LiScSi2O6 [C2/c] by r2SCAN -> cell volume (40 atoms) 441.6 Å³, volume per atom 11.04 Å³
Ca3 Cd1 O4 [Cmmm, orthorhombic] by r2SCAN -> cell volume V (16 atoms) 218.7 Å³
YAlAs2 [P3m1] by r2SCAN -> unit cell volume (4 atoms) 112.7 Å³, volume per atom 28.18 Å³
K1 Sb1 Sn2 Te4 [R3̄m, rhombohedral] by r²SCAN+rVV10 -> unit cell volume (hexagonal axes, 24 atoms) 805.4 Å³